With r²SCAN, we obtain for Ga2Ge2O7 (space group P2_1/c) a unit cell volume of 262.6 Å³, a number of formula units Z of 2 and a volume per atom of 11.94 Å³.
With MS2, we obtain for LaNbO4 (space group P-4m2) a unit cell volume of 75.85 Å³ and a number of atoms in the cell of 6.
With r²SCAN, we obtain for Hf2SiGeO8 (space group I-4m2) a unit cell volume of 268.8 Å³ and a number of formula units Z of 2.
With MACE-MPA-0 (machine-learned potential), we obtain for Y3Ca3P3Te2S (space group Cm) a unit cell volume (24 atoms) of 625.8 Å³.
With r²SCAN, we obtain for In6BAs7 (space group R3m) a unit cell volume (hexagonal axes, 42 atoms) of 1114 Å³.
With r²SCAN+U, we obtain for Pu3FeBa4O12 (space group P-1) a unit cell volume (20 atoms) of 317.4 Å³ and a volume per atom of 15.87 Å³.
Calculations on MnScB4 (space group Pbam) with r²SCAN yield a unit cell volume (24 atoms) of 211.0 Å³.
Calculations on BiTeS (space group C2/m) with optPBE-vdW yield a unit cell volume of 385.6 Å³ and a number of atoms in the cell of 12.
Calculations on Al5Ir2Ni5Si3 (space group R3m) with r²SCAN yield a unit cell volume (hexagonal axes) of 566.5 Å³, a number of atoms in the cell of 45 and a volume per atom of 12.59 Å³.
Calculations on AlPdLi2 (space group F-43m) with PET-OMat-S (machine-learned potential) yield a unit cell volume (16 atoms) of 226.7 Å³ and a volume per atom of 14.17 Å³.
Calculations on GaMn3N (space group Pm-3m) with GGA-PBE yield a unit cell volume (Z = 1) of 53.69 Å³ and a volume per atom of 10.74 Å³.
Calculations on CrIn2Te4 (space group C2/m) with HSE06+D3 yield a unit cell volume (Z = 2) of 436.9 Å³ and a volume per atom of 31.21 Å³.
Calculations on Hg3Zn3Se4Te2 (space group P3m1) with r²SCAN yield a unit cell volume (12 atoms) of 335.7 Å³.
Calculations on PtPdNi2 (space group I-4m2) with PET-OMat-S (machine-learned potential) yield a unit cell volume of 106.2 Å³ and a number of formula units Z of 2.
Calculations on Hf5YN6 (space group C2/m) with r²SCAN yield a unit cell volume (24 atoms) of 287.8 Å³.
With GGA-PBEsol, we obtain for V3InO6 (space group R3) a unit cell volume (hexagonal axes, 30 atoms) of 315.3 Å³.
With r²SCAN, we obtain for KNaLiVTe4 (space group I-4) a unit cell volume of 553.4 Å³ and a number of atoms in the cell of 16.
With r²SCAN, we obtain for MgP4 (space group P2_1/c) a unit cell volume of 196.2 Å³ and a number of atoms in the cell of 10.
Calculations on ordered Cd0.75Zn0.25Se (space group Cm) with GGA-PBEsol yield a unit cell volume of 427.2 Å³ and a number of atoms in the cell of 16.
With HSE, we obtain for Sn2LiKO2F6 (space group Pnma) a unit cell volume of 716.6 Å³, a number of formula units Z of 4 and a volume per atom of 14.93 Å³.
Calculations on Al3PtCoNi (space group P4mm) with PET-OMat-S (machine-learned potential) yield a unit cell volume of 76.71 Å³ and a number of formula units Z of 1.
Calculations on sinoite (Si2N2O) with MS0 yield a unit cell volume (20 atoms) of 237.9 Å³ and a volume per atom of 11.90 Å³.
With r²SCAN+rVV10, we obtain for Ba2AgNpSe5 (space group Cmc21) a unit cell volume (Z = 4) of 1044 Å³.
With r²SCAN, we obtain for URu2Pt (space group P4/mmm) a unit cell volume (4 atoms) of 64.28 Å³ and a volume per atom of 16.07 Å³.